First-principles data

r2SCAN+rVV10 run on RbBrCl2 [Pnma] finished: volume = 30.1 Å³/atom
rev-vdW-DF2 run on Al2W3Nb3 [R32, rhombohedral] (remark: doubtful: it includes the strain energy of another functional's geometry) finished: heat of formation = -0.07 eV atom⁻¹
r²SCAN run on LiCs2PS4 [C2/c, monoclinic] finished: ε∞ (r2SCAN) = 3.17
GGA-PBEsol run on rock-salt MgS [Fm-3m], +1% uniaxial strain along [001] finished: density = 2.678 g/cm^3, mean nearest-neighbour (NN) spacing = 2.585 Å, shortest bond length from S to its first coordination sphere = 2.585 Å, longest S–X distance (X = first-shell neighbor) = 2.616 Å, average lateral strain = -0.206 %; vs measured: unstrained MgS (Fm-3m): density = 2.68 g/cm³ (pycnometry)
r2SCAN+rVV10 run on ZnTl2S4 [I-4, tetragonal] finished: density = 5.85 g/cm^3, cohesive energy = 3.07 eV atom⁻¹
r2SCAN+D3(BJ) run on 3R-MoSe2 [R3m, rhombohedral], 2D sheet, 1-layer finished: cleavage energy Ecl = 0.44 J m⁻²
PW91 run on AlBi2LaO6 [R3, rhombohedral] finished: heat of formation = -2.13 eV atom⁻¹
r2SCAN, for the best-conducting or the mean polarisation run on AuMg2Li [P63/mmc, hexagonal] finished: energy ħω_pl of the lowest plasma resonance (highest-conductivity or mean polarisation) = 8.66 eV